Simulation summary

We ran GGA-PBE on YSc4Si3 (space group P1) and found that its cell volume (Z = 2) is 331.0 Å³ and its volume per atom is 20.69 Å³.
We ran GGA-PBEsol on Ni7Sn (space group P-6m2, hexagonal) and found that its cell volume is 91.68 Å³, its number of atoms in the cell is 8 and its volume per atom is 11.46 Å³.